DFT results

formula; space group; functional; net magnetic moment per formula unit [μB]
Sc₄PtSi; P2₁/m, #11; r²SCAN; 1.71